First-principles data

When InSr<sub>2</sub>KBr<sub>6</sub> in #146 is calculated with GGA-PBEsol, the unit cell volume (hexagonal axes) is 1125 Å³ and the number of atoms in the cell is 30.
When AuCsH<sub>3</sub> in #136 is calculated with r2SCAN+rVV10, the cell volume V (Z = 4) is 354.6 Å³ and the volume per atom is 17.73 Å³.
We ran r²SCAN on Zr<sub>2</sub>BaAs<sub>2</sub> in #139 and found that its volume of the conventional unit cell (Z = 2) is 267.9 Å³.
We ran r2SCAN+U on Mn3Cr4CmO12 in Im-3 and found that its unit cell volume is 405.2 Å³, its number of atoms in the cell is 40 and its volume per atom is 10.13 Å³.